Simulation summary

| formula | symmetry | theory | remark | result |
|---|---|---|---|---|
| TaNbPt3 | P4mm | r2SCAN | - | conventional cell volume 164.6 Å³; number of formula units Z 2 |
| GdAgSi | P-62m | r2SCAN | - | cell volume V (Z = 3) 183.8 Å³ |
| ZrNbMoS5 | P1 | r2SCAN+rVV10 | - | cell volume (Z = 10) 1502 Å³ |
| HfNbS4 | C2/m | r2SCAN+D3(BJ) | - | cell volume (12 atoms) 247.1 Å³ |
| low cristobalite (SiO2) | - | PET-MAD-S 1.6 (machine-learned potential) | - | cell volume (Z = 4) 172.4 Å³; volume per atom 14.37 Å³ |
| AuTaN2 | R-3m | r2SCAN+rVV10 | - | unit cell volume (hexagonal axes, 12 atoms) 158.8 Å³ |
| HgCd4SSe4 | R3m | r2SCAN | - | unit cell volume (hexagonal axes) 848.0 Å³; number of formula units Z 3 |
| ZnAl2Te4 | P-42m | HSE06 | - | volume of the conventional unit cell (7 atoms) 215.4 Å³ |
| COTe | R3m | rev-vdW-DF2 | doubtful: two programs disagree under rev-vdW-DF2 | unit cell volume (hexagonal axes, 9 atoms) 241.3 Å³; volume per atom 26.81 Å³ |
| Li3PdPu2Se6 | C2/m | r2SCAN | - | cell volume V (24 atoms) 536.9 Å³ |
| CaAg2S2 | P-3m1 | LDA+SOC | - | unit cell volume 95.23 Å³; number of atoms in the cell 5 |
| MgZnLa2In2 | Cmme | r2SCAN+SOC | - | unit cell volume (24 atoms) 666.8 Å³ |
| YZr3N4 | Cmmm | r2SCAN | - | cell volume (16 atoms) 201.3 Å³ |
| Ti2Rh5Ge | Pbam | r2SCAN | - | unit cell volume (16 atoms) 223.4 Å³ |
| GeSn4SeTe4 | I4mm | PET-MAD-S 1.6 (machine-learned potential) | - | unit cell volume (20 atoms) 614.3 Å³ |
| CuFe8Ga7Te8O48 | P312 | HSE06 | - | unit cell volume (72 atoms) 756.0 Å³; volume per atom 10.50 Å³ |
| V5Mn4Ir | P4/mmm | r2SCAN | - | unit cell volume (Z = 1) 134.5 Å³ |
| SnWO5 | I4mm | PBE | - | cell volume (Z = 2) 267.8 Å³ |
| HfSe2 | P21/c | r2SCAN | - | volume of the unit cell (12 atoms) 279.8 Å³ |
| Fe5Al2SiB2 | Pm | r2SCAN | - | unit cell volume 202.4 Å³; number of formula units Z 2 |
| Sr5Al2Sb6 | Pnma | r2SCAN+rVV10 | - | unit-cell volume (52 atoms) 1687 Å³ |
| VMo3Ga2C2 | P3m1 | SevenNet-l3i5 (machine-learned potential) | - | conventional cell volume 105.3 Å³; number of formula units Z 1 |
| Na2PaBr6 | P42/mnm | r2SCAN+rVV10 | - | cell volume 594.9 Å³; number of atoms in the cell 18; volume per atom 33.05 Å³ |
| HfZrO4 | I41/a | SevenNet-l3i5+D3(BJ) (machine-learned potential) | - | unit cell volume 270.5 Å³; number of atoms in the cell 24; volume per atom 11.27 Å³ |
| Hf4Pt4TlInSb2 | I-4 | r2SCAN+rVV10 | - | conventional cell volume (24 atoms) 508.9 Å³ |
| Gd3InO | Pm-3m | MACE-MPA-0 (machine-learned potential) | - | volume of the conventional unit cell 115.8 Å³; number of formula units Z 1; volume per atom 23.17 Å³ |
| LuYO3 | P3m1 | MACE-MPA-0+D3(BJ) (machine-learned potential) | - | cell volume V 65.03 Å³; number of atoms in the cell 5 |
| Ba2AuCu | R3m | HSEsol | - | volume of the conventional unit cell (hexagonal axes, Z = 3) 448.1 Å³ |
| Mg2CdIn | P4/mmm | r2SCAN | - | volume of the unit cell (Z = 1) 87.72 Å³; volume per atom 21.93 Å³ |
| Zr2ZnSb3 | P-4m2 | r2SCAN+rVV10 | - | volume of the conventional unit cell (6 atoms) 133.9 Å³ |
| TaZr2S2Se4 | P3m1 | r2SCAN+D3(BJ) | - | unit cell volume (Z = 1) 215.1 Å³ |
| Zr2NiOsBi2 | I-42d | r2SCAN | - | unit-cell volume (24 atoms) 512.9 Å³ |